Computed values

PET-MAD-S 1.6 (machine-learned potential) gives LaNi$_{2}$PO in #63 a volume per atom of 13.6 Å^3/atom. r²SCAN gives CaPtAs in #187 a mean Bader atomic volume of calcium of 13.5 Å3, a mean Bader atomic volume of platinum of 27.2 Å3 and a mean Bader atomic volume of arsenic of 23.3 Å3. r²SCAN gives the (110) surface of cubic YOF in F-43m (ending in YOF over YOF) an outward shift δz of outer Y atoms with respect to mid-slab of -0.19 Å, an outward shift δz of outer O atoms with respect to mid-slab of -0.20 Å and an outward shift δz of outer F atoms with respect to mid-slab of 0.24 Å. r²SCAN predicts that a (011)-oriented Ba$_{2}$Cd(HPO$_{4}$)$_{2}$(H$_{2}$PO$_{4}$)$_{2}$ surface in #14 (terminated by H (out of BaHO$_{2}$) over BaO$_{2}$ (out of BaHO$_{2}$) and HO) has a surface energy σ of 0.37 J/m^2. r²SCAN gives Rb$_{2}$CoO$_{3}$ in #64 a net magnetization of 0.00 μB/atom. r²SCAN predicts that Ba$_{2}$BiAmO$_{6}$ in #12 has a largest sphere-integrated spin magnetic moment of 4.21 Bohr magnetons. r²SCAN predicts that Y$_{3}$RuPd$_{2}$ in #123 has a second-order elastic constant C$_{11}$ of 178 GPa, a second-order elastic constant C$_{12}$ of 58.9 GPa, a second-order elastic constant C$_{13}$ of 72.1 GPa, a second-order elastic constant C$_{33}$ of 160 GPa, a second-order elastic constant C$_{44}$ of 35.9 GPa and a second-order elastic constant C$_{66}$ of 31.4 GPa. r²SCAN predicts that VCo$_{2}$Zn in #225 has an ε″ (interband, 3 eV) of 22 and an ε″ (interband, 5 eV) of 7.0. r²SCAN+rVV10 gives Ni$_{3}$Sn$_{4}$(100) on titanium dioxide (112) (I4$_{1}$/amd) a shortest interatomic distance across the interface of 1.83 Å. GGA-PBEsol predicts that W$_{2}$Ru$_{7}$Co in #156 has a mean density of states in a window of roughly ±0.2 eV centred on E$_{F}$ of 0.893 states/eV per atom, a DOS spin polarization near E$_{F}$ of -2.53 % and a largest single-site spin moment (m$_{max}$) of 0.488 Bohr magnetons. r²SCAN+rVV10 predicts that AgMg$_{2}$InSe$_{4}$ in #8 has a c$_{v}$ at 298 K of 0.320 J/g·K. GGA-PBEsol gives Cd$_{5}$Li$_{4}$ in #139 an E$_{f}$ of -0.21 eV/atom. r²SCAN+U gives rhombohedral F6NiSi in R-3 a Ni local moment of 1.78 Bohr magnetons. r²SCAN gives CoRhP in #62 a Co local moment of 0.70 Bohr magnetons and a Rh local moment of 0.08 Bohr magnetons. r²SCAN predicts that MnNiAs$_{6}$ in #12 has an E$_{f}$ of -0.19 eV/atom. r²SCAN gives a (100)-oriented Heusler Co$_{2}$HfAl surface (terminated by a half-occupied layer of Co over HfAl) a μ$_{loc}$ (topmost Co atoms) of 1.39 Bohr magnetons.